Simulation summary

Formula & Space group & Method & Remark & Result \\
\hline
Zr2(PO4)2(SO4) & #9 & r²SCAN & - & second-order elastic constant C44 42.5 GPa; second-order elastic constant C55 45.5 GPa; second-order elastic constant C66 41.6 GPa; second-order elastic constant C15 -1.2 GPa; second-order elastic constant C25 -14.6 GPa; second-order elastic constant C35 -9.5 GPa \\
PHSF2 & #14 & r²SCAN+rVV10 & - & second-order elastic constant C46 -1.1 GPa \\
yttrium cobalt aluminum boride YCo2Al2B & #123 & r²SCAN & - & second-order elastic constant C11 305 GPa; second-order elastic constant C12 46.8 GPa; second-order elastic constant C13 69.2 GPa; second-order elastic constant C33 247 GPa; second-order elastic constant C44 92.9 GPa; second-order elastic constant C66 75.4 GPa \\
CoFe3Cr2(PO4)6 & #146 & r²SCAN+U & - & second-order elastic constant C11 261 GPa; second-order elastic constant C12 143 GPa; second-order elastic constant C13 102 GPa; second-order elastic constant C33 218 GPa; second-order elastic constant C44 57.8 GPa; second-order elastic constant C14 0.0 GPa \\
C8H10Br3Cu2NO2 & #2 & r²SCAN+rVV10 & - & second-order elastic constant C44 9.4 GPa; second-order elastic constant C55 8.7 GPa; second-order elastic constant C66 6.8 GPa; second-order elastic constant C14 4.8 GPa; second-order elastic constant C15 -4.0 GPa; second-order elastic constant C16 -4.5 GPa \\
SrPS4 & #2 & r²SCAN+rVV10 & - & second-order elastic constant C24 4.2 GPa; second-order elastic constant C25 -3.1 GPa; second-order elastic constant C26 -9.7 GPa; second-order elastic constant C34 -6.0 GPa; second-order elastic constant C35 9.0 GPa; second-order elastic constant C36 -4.7 GPa \\
Zn2VO(PO4)2 & #108 & r²SCAN+U and HSE06 & - & second-order elastic constant C11 140 GPa; second-order elastic constant C12 76.5 GPa; second-order elastic constant C13 46.5 GPa; second-order elastic constant C33 110 GPa; second-order elastic constant C44 11.8 GPa; second-order elastic constant C66 68.3 GPa \\
Ag3SnSe3 & R-3 & r²SCAN & - & second-order elastic constant C15 4.5 GPa \\
copper phosphide Cu3P & #164 & r²SCAN & elastically unstable & second-order elastic constant C11 169 GPa; second-order elastic constant C12 154 GPa; second-order elastic constant C13 78.1 GPa; second-order elastic constant C33 173 GPa; second-order elastic constant C44 19.8 GPa; second-order elastic constant C14 15.6 GPa \\
titanium palladium carbide Ti3PdC2 & #194 & r²SCAN & - & second-order elastic constant C11 350 GPa; second-order elastic constant C12 119 GPa; second-order elastic constant C13 130 GPa; second-order elastic constant C33 319 GPa; second-order elastic constant C44 48.3 GPa \\
Nb3Ni5Sb5 & C2 & r²SCAN & - & second-order elastic constant C11 195 GPa; second-order elastic constant C12 83.4 GPa; second-order elastic constant C13 78.2 GPa; second-order elastic constant C22 216 GPa; second-order elastic constant C23 82.5 GPa; second-order elastic constant C33 212 GPa \\
CaNi2(P2O7)2 & #1 & r²SCAN+U & - & second-order elastic constant C45 4.8 GPa; second-order elastic constant C46 5.3 GPa; second-order elastic constant C56 -4.8 GPa \\
Ni5GeB & #123 & r²SCAN & - & second-order elastic constant C11 309 GPa; second-order elastic constant C12 211 GPa; second-order elastic constant C13 161 GPa; second-order elastic constant C33 355 GPa; second-order elastic constant C44 75.8 GPa; second-order elastic constant C66 160 GPa \\
chalcopyrite CuGaTe2 & #122 & r²SCAN+rVV10 & - & second-order elastic constant C11 81.9 GPa; second-order elastic constant C12 45.6 GPa; second-order elastic constant C13 45.6 GPa; second-order elastic constant C33 81.5 GPa; second-order elastic constant C44 38.0 GPa; second-order elastic constant C66 38.4 GPa \\
Mg15V intermetallic & #187 & r²SCAN & - & second-order elastic constant C11 77.9 GPa; second-order elastic constant C12 28.7 GPa; second-order elastic constant C13 19.8 GPa; second-order elastic constant C33 88.2 GPa; second-order elastic constant C44 27.7 GPa \\
Nb2Co3Si & P63/mmc & r²SCAN & - & second-order elastic constant C11 415 GPa; second-order elastic constant C12 124 GPa; second-order elastic constant C13 113 GPa; second-order elastic constant C33 372 GPa; second-order elastic constant C44 93.0 GPa \\